## Pt6Ge3Si (space group Amm2)
PET-OMat-S (machine-learned potential) results
volume of the unit cell: 324.9 Å³
number of atoms in the cell: 20

## rhombohedral Pt₃Se₄ (space group R-3m, no. 166)
r2SCAN+D4 results
volume of the unit cell (hexagonal axes, 21 atoms): 422.3 Å³

## ScAlO3 (space group C2/m)
r2SCAN meta-GGA results
volume of the unit cell (Z = 4): 224.6 Å³

## hexagonal boron phosphide (space group P-6m2, no. 187)
WC results
volume of the unit cell (2 atoms): 20.77 Å³
volume per atom: 10.38 Å³

## hexagonal Fe₂Zn₃Zr₃ (space group P-62m, no. 189)
r2SCAN meta-GGA results
volume of the unit cell (8 atoms): 136.8 Å³

## cubic CInMn₃ (space group Pm-3m, no. 221)
DFT (PBEsol) results
volume of the unit cell: 57.40 Å³
number of atoms in the cell: 5

## BeTeO4 (space group I-4)
r2SCAN meta-GGA results
volume of the unit cell: 177.8 Å³
number of formula units Z: 2

## Sr2BaCa3N2Sb2 (space group Fmmm)
PET-OMat-S (machine-learned potential) results
volume of the unit cell: 1073 Å³
number of formula units Z: 4

## triclinic B₄F₁₃K (space group P1, no. 1)
r2SCAN meta-GGA results
volume of the unit cell: 239.2 Å³
number of formula units Z: 1

## orthorhombic FNb₂O₆Sb (space group Imma, no. 74)
r2SCAN meta-GGA results
volume of the unit cell (40 atoms): 565.2 Å³

## trigonal As₂Sb₄Te₃ (space group P-3m1, no. 164)
r2SCAN+rVV10 results
volume of the unit cell (Z = 1): 264.3 Å³
volume per atom: 29.37 Å³

## LuCu5S4 (space group P2/c)
r2SCAN meta-GGA results
volume of the unit cell: 330.4 Å³
number of atoms in the cell: 20

## tetragonal AlCuSc₄Te₈ (space group P-42m, no. 111)
PET-OMat-S (machine-learned potential) results
volume of the unit cell (14 atoms): 503.5 Å³

## tetragonal Ag₂AuSc (space group P4mm, no. 99)
DFT-LDA results
volume of the unit cell (4 atoms): 69.02 Å³

## tetragonal MoTa₂ (space group P4/mmm, no. 123)
SCAN results
volume of the unit cell: 100.5 Å³
number of atoms in the cell: 6
volume per atom: 16.76 Å³

## olivine AsLiMgO₄
r2SCAN+U results
volume of the unit cell (28 atoms): 301.6 Å³

## monoclinic CsKP₂S₆ (space group C2, no. 5)
r2SCAN+rVV10 results
volume of the unit cell (20 atoms): 542.8 Å³

## Y2Zr2O7 (space group P21)
r2SCAN meta-GGA results
volume of the unit cell: 579.5 Å³
number of formula units Z: 4

## monoclinic GaN₆Sc₅ (space group C2/m, no. 12)
DFT (PBE) results
volume of the unit cell: 270.8 Å³
number of formula units Z: 2

## KCd2Zn2As3 (space group R-3m)
MACE-MPA-0 (machine-learned potential) results
volume of the unit cell (hexagonal axes, 24 atoms): 612.1 Å³

## ZnFe2O4 (space group Imma)
SevenNet-l3i5 (machine-learned potential) results
volume of the unit cell: 311.7 Å³
number of atoms in the cell: 28

## orthorhombic CoFeNiPt (space group Pmmm, no. 47)
PET-OMat-S (machine-learned potential) results
volume of the unit cell (4 atoms): 49.57 Å³
volume per atom: 12.39 Å³

## triclinic Be₄Mg₂S₅Se (space group P1, no. 1)
DFT (PBEsol) results
volume of the unit cell: 205.1 Å³
number of formula units Z: 1
volume per atom: 17.09 Å³

## cubic potassium hexachloromolybdate(IV) (space group Fm-3m, no. 225)
DFT (PBEsol) results
volume of the unit cell: 909.3 Å³
number of formula units Z: 4